Compound & Symmetry & Case & Method & Remark & Result \\
\hline
BiAgK$_2$ & #63 & hole-type charge carriers & r²SCAN + SOC & The undoped crystal's own electrons and holes change the coefficient by 10 μV/K or more up to 10¹⁸ per cm³ at 900 K, and the second set's often at heavier doping and lower temperature too. Those values hang on the gap, and on giving electrons and holes the same relaxation time. r2SCAN usually makes a gap too narrow. HSE06 gives these bands a gap of 1.12 eV & 900 K Seebeck coefficient when doped to 1e+18 carriers per cubic centimeter 516 uV/K; 900 K Seebeck coefficient when doped to 1e+19 carriers per cubic centimeter 563 uV/K; 900 K Seebeck coefficient when doped to 1e+20 carriers per cubic centimeter 369 uV/K; 900 K Seebeck coefficient when doped to 1e+21 carriers per cubic centimeter 177 uV/K \\
BaP$_2$F$_{12}$ & #115 & negative charge carriers (e⁻) & HSE06 + SOC & - & 900 K Seebeck coefficient when doped to 1e+18 carriers per cubic centimeter -576 uV/K; 900 K Seebeck coefficient when doped to 1e+19 carriers per cubic centimeter -379 uV/K; 900 K Seebeck coefficient when doped to 1e+20 carriers per cubic centimeter -190 uV/K \\
AlGeO$_3$ & #162 & negative charge carriers (e⁻) & r²SCAN + SOC & - & 900 K Seebeck coefficient when doped to 1e+18 carriers per cubic centimeter -534 uV/K; 900 K Seebeck coefficient when doped to 1e+19 carriers per cubic centimeter -338 uV/K; 900 K Seebeck coefficient when doped to 1e+20 carriers per cubic centimeter -158 uV/K \\
ZnHfF6 & Fm-3m & electrons & HSE06 + SOC & - & 900 K Seebeck coefficient when doped to 1e+18 carriers per cubic centimeter -567 uV/K; 900 K Seebeck coefficient when doped to 1e+19 carriers per cubic centimeter -370 uV/K; 900 K Seebeck coefficient when doped to 1e+20 carriers per cubic centimeter -184 uV/K \\
Rb$_2$OHBr & #11 & negative charge carriers (e⁻) & r²SCAN + SOC & - & 900 K Seebeck coefficient when doped to 1e+18 carriers per cubic centimeter -520 uV/K; 900 K Seebeck coefficient when doped to 1e+19 carriers per cubic centimeter -324 uV/K; 900 K Seebeck coefficient when doped to 1e+20 carriers per cubic centimeter -145 uV/K \\
ordered GaSb$_{0.5}$P$_{0.5}$ & #122 & hole-type charge carriers & r²SCAN + SOC & The undoped crystal's own electrons and holes change the coefficient by 10 μV/K or more up to 10¹⁸ per cm³ at 900 K, and the second set's often at heavier doping and lower temperature too. Those values hang on the gap, and on giving electrons and holes the same relaxation time. r2SCAN usually makes a gap too narrow. HSE06 gives these bands a gap of 1.53 eV & 900 K Seebeck coefficient when doped to 1e+18 carriers per cubic centimeter 603 uV/K; 900 K Seebeck coefficient when doped to 1e+19 carriers per cubic centimeter 420 uV/K; 900 K Seebeck coefficient when doped to 1e+20 carriers per cubic centimeter 238 uV/K; 900 K Seebeck coefficient when doped to 1e+21 carriers per cubic centimeter 105 uV/K \\
C$_4$H$_{14}$CaN$_2$O$_7$ & #2 & hole-type charge carriers & HSE06 + SOC & - & 900 K Seebeck coefficient when doped to 1e+18 carriers per cubic centimeter 770 uV/K; 900 K Seebeck coefficient when doped to 1e+19 carriers per cubic centimeter 571 uV/K; 900 K Seebeck coefficient when doped to 1e+20 carriers per cubic centimeter 372 uV/K; 900 K Seebeck coefficient when doped to 1e+21 carriers per cubic centimeter 173 uV/K \\
AlLaSrO$_4$ & #107 & hole-type charge carriers & r²SCAN + SOC & - & 900 K Seebeck coefficient when doped to 1e+18 carriers per cubic centimeter 842 uV/K; 900 K Seebeck coefficient when doped to 1e+19 carriers per cubic centimeter 644 uV/K; 900 K Seebeck coefficient when doped to 1e+20 carriers per cubic centimeter 446 uV/K; 900 K Seebeck coefficient when doped to 1e+21 carriers per cubic centimeter 251 uV/K \\